Simulation summary

Task: estimate the r2SCAN+rVV10 result for a (100) slab of La$_{3}$CBi (space group Pnma) (top layer La, then La and C).
Answer: outward displacement of the outermost La atoms relative to the slab centre 0.09 Å

Task: estimate the GGA-PBEsol result for Zn$_{2}$RbI$_{5}$ (space group C2).
Answer: hole effective mass m$_{h}$* harmonically averaged over directions 0.933 m_0

Task: estimate the LDA result for TiYN$_{2}$ (space group R$\bar{3}$m) (in the YHfN$_{2}$ lattice).
Answer: calculated band gap E$_{g}$ 0.00 eV

Q: What does GW (G0W0@PBEsol) give for VF5 (space group P4/n) (at 3 GPa)?
A: The calculated band gap E$_{g}$ is 7.15 eV.

Q: What does r2SCAN+rVV10 give for AgAlS$_{2}$ (101)/LaCuO$_{2}$ (01$\bar{1}$2)?
A: The work per unit area to separate the interface into two free surfaces is 1.37 J m⁻², the minimum interfacial distance is 1.76 Å and the dipole potential step across the interface is 2.13 eV.

Q: What does r2SCAN+U give for a (001) slab of SrVAs$_{2}$O$_{8}$ (space group C2/m) (top layer a half-occupied layer of Sr, then O, from the bulk band edges)?
A: The surface EA is 3.07 eV.

Task: estimate the a dielectric-dependent hybrid + SOC result for β-Al0.25In0.25Ga1.5O3/β-Al1.5Ga0.5O3 on β-Al0.25Ga1.75O3(010) (remark: this method failed a lab check: barrier for holes).
Answer: valence-band offset (β-Al$_{0.25}$In$_{0.25}$Ga$_{1.5}$O$_{3}$ minus β-Al$_{1.5}$Ga$_{0.5}$O$_{3}$) 0.144 eV

Q: What does r²SCAN give for NbCo2Pt (space group P4/mmm)?
A: The site-projected magnetic moment of Nb is -0.35 μ_B and the site-projected magnetic moment of Co is 0.83 μ_B.

Task: estimate the GGA-PBEsol result for AlGa$_{2}$InP$_{4}$ (space group Pmm2).
Answer: lowest ω$_{opt}$(Γ) (< 0 if imaginary) 66.89 cm-1, lattice thermal conductivity at room temperature, averaged over x, y and z 31.47 W/(m·K) and direction-averaged lattice contribution to the thermal conductivity at room temperature with every element isotopically pure 32.05 W/(m·K)

Q: What does LDA give for Sn$_{2}$Al$_{3}$CuZr$_{3}$ (space group P$\bar{6}$2m) (remark: doubtful: the average over energy may be far from the value at the Fermi level itself, and can even change the other way)?
A: The N(E) within ~0.2 eV of E$_{F}$ is 0.251 states/eV per atom.

Task: estimate the r2SCAN+U result for VOF (space group P2$_{1}$/c).
Answer: average electron effective mass 9.10 m_0

Task: estimate the r²SCAN result for Zn$_{2}$MgSrO$_{4}$ (space group Pmn2$_{1}$).
Answer: D$_{calc}$ 4.67 g/cc, E$_{compound}$ − E$_{competing}$ phases 84 meV per atom and cohesive energy 4.46 eV per atom

Q: What does r²SCAN give for AlNiLa (space group C2/m)?
A: The shear elastic modulus is 33.7 GPa, the Young modulus is 86.8 GPa, the Poisson's ratio (μ) is 0.29, the D$_{calc}$ is 5.95 g/cc, the K is 66.7 GPa and the universal elastic anisotropy (A$_{U}$) is 2.9.

Q: What does r2SCAN+rVV10 give for C$_{26}$H$_{24}$Cl$_{2}$N$_{8}$NiO$_{10}$S$_{2}$ (space group P$\bar{1}$)?
A: The Bader volume averaged over Cl sites is 5.4 Å3.

Q: What does r2SCAN+rVV10 give for La4SiPTe2 (space group P2/m)?
A: The wavelength of the reflectance dip is 630 nm and the reflectance at the dip is 26 %.

Task: estimate the r2SCAN+U result for NiSrTeO$_{6}$ (space group P312).
Answer: Sr c-axis RMS displacement at 298 K 0.073 Å, rms displacement of Sr perpendicular to c at 298 K 0.090 Å, Ni c-axis RMS displacement at 298 K 0.074 Å, rms displacement of Ni perpendicular to c at 298 K 0.058 Å, Te c-axis RMS displacement at 298 K 0.072 Å and rms displacement of Te perpendicular to c at 298 K 0.057 Å

Task: estimate the r²SCAN result for In$_{4}$Au$_{2}$CaSr (space group Amm2).
Answer: absolute value of the nuclear quadrupole coupling constant of calcium 1.84 MHz and highest zero-field quadrupole resonance frequency of the Ca nuclei 0.371 MHz

Task: estimate the r²SCAN result for Ga$_{5}$P$_{2}$AsSb$_{2}$ (space group Imm2).
Answer: calculated band gap E$_{g}$ 0.56 eV

Task: estimate the r²SCAN result for InScS$_{2}$ (space group R3m).
Answer: energy above the convex hull 57 meV per atom, cohesive energy 4.58 eV per atom and D$_{calc}$ 4.09 g/cc

Q: What does r2SCAN+rVV10 give for CuAu-ordered InCuTe$_{2}$?
A: The lattice vibrational free energy at 50 K is 20 meV per atom, the lattice vibrational free energy at 100 K is 13 meV per atom, the lattice vibrational free energy at 200 K is -14 meV per atom, the lattice vibrational free energy at 298 K is -54 meV per atom, the lattice vibrational free energy at 600 K is -218 meV per atom and the lattice vibrational free energy at 1000 K is -496 meV per atom.

Q: What does r²SCAN give for Be$_{3}$ErP$_{3}$ (space group R$\bar{3}$) (remark: 4f levels left out)?
A: The energy above the convex hull is 0.0 meV per atom and the D$_{calc}$ is 4.26 g/cc.

Q: What does r2SCAN+rVV10 give for NiAl (110)/ZnGeN$_{2}$ (010)?
A: The minimum interfacial distance is 1.88 Å and the dipole potential step across the interface is -0.11 eV.

Task: estimate the optB86b-vdW result for a (110) slab of Al$_{5}$NiCo$_{2}$Ir$_{2}$ (space group P2/m) (film thickness 10.6 Å).
Answer: N(E) within ~0.2 eV of E$_{F}$ 0.549 states/eV per atom

Task: estimate the r²SCAN result for Fr2ThF6 (space group P-62m).
Answer: in-plane electron effective mass m*$_{ab}$ 0.92 m_0 and electron effective mass m$_{e}$* along the c direction 0.48 m_0

Task: estimate the r²SCAN result for a (10$\bar{1}$0) slab of Yb$_{2}$O$_{2}$Se (space group P$\bar{3}$m1) (top layer a half-occupied layer of Se, then YbO).
Answer: surface energy per unit area 1.13 J m⁻²

Task: estimate the r²SCAN result for Eu$_{3}$P$_{3}$N$_{7}$ (space group P2/c).
Answer: magnetic moment per atom 1.62 Bohr magnetons per atom

Q: What does r2SCAN+U+rVV10 give for V$_{3}$ICl$_{7}$ (space group P3m1)?
A: The Bader volume averaged over V sites is 10.2 Å3, the Bader volume averaged over I sites is 37.8 Å3 and the Bader volume averaged over Cl sites is 29.1 Å3.

Task: estimate the r²SCAN result for a (111) slab of Hf$_{3}$Gd$_{4}$O$_{12}$ (space group P$\bar{1}$) (top layer O, then O and O, from the bulk band edges).
Answer: surface IP 6.47 eV

Q: What does r²SCAN give for Pt$_{2}$Pd$_{5}$Ti$_{5}$ (space group C2/m)?
A: The interband contribution to ε$_{2}$ at 3 eV is 21 and the interband contribution to ε$_{2}$ at 5 eV is 9.5.

Task: estimate the r²SCAN result for AlYO$_{3}$ perovskite.
Answer: Fröhlich α (electrons) 3.88, electron polaron binding energy E$_{p}$ 329 meV, conduction-band polaron mass 5.6 m_0, valence-band Fröhlich constant 3.92, stabilisation energy of the hole polaron 333 meV and effective mass of the hole polaron 6.7 m_0

Task: estimate the r2SCAN+rVV10 with HSE06 band edges result for the point defect $\mathrm{Sn_{Sb}}$ in RbSb$_{2}$ (space group C2/m) (4i position, fractional coordinates 0.1, 0, 0.61).
Answer: (-/0) acceptor level above the valence band 0.12 eV and (-/0) acceptor level below the conduction band 0.77 eV

Q: What does GGA-PBEsol give for Ta$_{2}$ZnO$_{6}$ (space group C2) (-1.2% (001) biaxial strain)?
A: The average electron effective mass is 0.97 m_0.